First-principles data

Crystal  Space group  Case  Method  Remark  Result
RuAl(110) on a Zr-terminated ZrB₂(0001) substrate  -  -  r2SCAN+rVV10  -  work of separation 4.66 J/m²; work of adhesion (at most twice the metal's surface energy) 4.66 J/m²; contact angle 44 degrees; spacing 2.47 Å
La₃IrZn  Fmmm  -  r2SCAN  -  permittivity at 633 nm (ε1) -7.2; permittivity at 633 nm (ε2) 22
Ac₃N₂  R3̄m  (011̄8) slab  r2SCAN  -  work function 2.37 eV
Y₆S₅  C2/m  -  r2SCAN  -  superconducting gap 0.035 meV; London penetration depth 82 nm; coherence length 1700 nm; Sommerfeld coefficient with phonon enhancement 15 mJ/(K² mol of formula units); states of both spins at Fermi level 0.42 per eV per atom; plasma energy 2.8 eV
NiTi2O2(PO4)2  P21/c  at 300 K  r2SCAN+U  -  lattice thermal conductivity 6.0 W/(m K); isotopically pure lattice thermal conductivity 6.1 W/(m K); lattice thermal conductivity in 100 nm grains 4.2 W/(m K); lattice thermal diffusivity 2.5 mm²/s; isochoric heat capacity 2.39 MJ/(m³ K); heat capacity weighted anharmonic linewidth percent of frequency 1.5
Ti₃Co₂In  P4/mmm  -  r2SCAN  -  mean interband ε2 from 800 to 2500 nm 42
pyrite-type SiP2  Pa-3  -  r2SCAN + spin-orbit coupling  The undoped crystal's own electrons and holes change the coefficient by 10 μV/K or more up to 10²¹ per cm³ at 300 K, up to 10²¹ at 600 K and up to 10²¹ at 900 K, and the second set's often at heavier doping and lower temperature too. Those values hang on the overlap, and on giving electrons and holes the same relaxation time. r2SCAN can close a real gap. HSE06 gives these bands no gap  undoped carriers of each sign (300 K) 7.5e+20 per cm³; undoped carriers of each sign (600 K) 7.7e+20 per cm³; undoped carriers of each sign (900 K) 8.1e+20 per cm³
Ca2PdAu  P4/mmm  -  r2SCAN  -  bulk modulus 58 GPa
Sc₂ZrRh  P4/mmm  -  r2SCAN  metallic, and in good metals electrons carry most of the heat  bulk over shear modulus 2.79; longitudinal sound speed 4.93 km/s; transverse sound speed 2.43 km/s; mean sound speed 2.73 km/s; Debye temperature 298 K; minimum lattice thermal conductivity 0.74 W/(m K)
CaCuScSeS₂  Cmcm  -  r2SCAN  -  calculated band gap 1.03 eV
Cu₃Co₃S₈  R3̄m  -  r2SCAN  -  resistivity at 300 K of a square wire 8 nm wide in r2SCAN 78.1 μΩ cm
NdZnPO  R3̄m  -  r2SCAN  without LO-TO splitting  top optical phonon 437 cm⁻¹
K2CuBr2Cl2  Fmmm  -  r2SCAN+U+rVV10  -  electrons per atom (filled shells, K 3p) 6.0; band centre from the valence band top (filled shells, K 3p) -12.07 eV; electrons per atom (filled shells, Cu 3d) 9.4; band centre from the valence band top (filled shells, Cu 3d) -3.51 eV; electrons per atom (filled shells, Br 4p) 5.6; band centre from the valence band top (filled shells, Br 4p) -1.37 eV
LaPtAlO6  P312  neutral O vacancy, 27-atom cell, from the pure elements  r2SCAN  -  defect formation energy 1.15 eV
LaAgSeS  R-3m  electrons  HSE06 + spin-orbit coupling  -  Seebeck coefficient at 300 K (doping 1e+18 per cm³) -405 μV/K; Seebeck coefficient at 300 K (doping 1e+19 per cm³) -216 μV/K; Seebeck coefficient at 300 K (doping 1e+20 per cm³) -80 μV/K; Seebeck coefficient at 300 K (doping 1e+21 per cm³) -46 μV/K
AgBiW2O8  I-4  -  r2SCAN shifted to the HSE06 gap  -  refractive index at long wavelengths 2.21; electronic permittivity 4.89; refractive index at 589 nm 2.28; birefringence at long wavelengths 0.071; birefringence at 589 nm 0.085; Abbe number 25
CsMn₃O₆  C2/m  -  r2SCAN+U  -  electron mass (along a) 2.0 m_e; electron mass (along b) 3.1 m_e
Ho₂CF₂  P3̄m1  -  rev-vdW-DF2  -  energy of formation -2.56 eV per atom
La₃Ta₂P₂N₄  I4/mmm  -  r2SCAN  -  states at the Fermi level 0.15 per eV per atom
Ge2Si2BrCl  P-3m1  temperature: 300, bands: hse06, carriers: electrons, doping: 19  AMSET (r2SCAN's bands fitted to HSE06's, with spin-orbit coupling)  -  mobility of electrons at 300 K by AMSET 492 cm²/(V s); mobility of electrons at 300 K by AMSET along the second-best axis 737 cm²/(V s); share of polar phonons in the pure crystal's scattering of electrons at 300 K 92 %; rate at which polar phonons scatter electrons in the pure crystal at 300 K 21.9 per ps; mobility with 10¹⁹ electrons per cm³ at 300 K by AMSET 328 cm²/(V s); conductivity with 10¹⁹ electrons per cm³ at 300 K by AMSET 526 S/cm
TiCuGe  P6̄2m  -  r2SCAN  -  field gradient Vzz (Ti) -1.23 ×10²¹ V/m²; field gradient's asymmetry (Ti) 0.13; quadrupole coupling size (Ti) 7.36 MHz; highest NQR line (Ti) 1.58 MHz; field gradient Vzz (Cu) -0.34 ×10²¹ V/m²; field gradient's asymmetry (Cu) 0.83
HfZr₃O₈  P1̄  vacancy-mediated O self-diffusion, ion charge: -2, path: the easiest  HSE06 on a learned potential's paths  -  migration barrier 0.83 eV
In2SSe2  R-3m  -  HSE06+D3  -  lowest optical phonon at the zone centre (negative if imaginary) -129.8 cm⁻¹
Co₂In₂O₇  I4₁/amd  -  r2SCAN+U and HSE06  -  strongest infrared line 639 cm-1; strongest infrared line's intensity 2938 km/mol; total infrared intensity 8959 km/mol; highest polar longitudinal frequency 724 cm-1